First-principles data

Q: What does DFT-r2SCAN give for CoNi3As2 (Ibam, #72)?
A: The average QTAIM atomic volume of Co is 10.0 Å3, the average QTAIM atomic volume of Ni is 11.0 Å3 and the average QTAIM atomic volume of As is 15.3 Å3.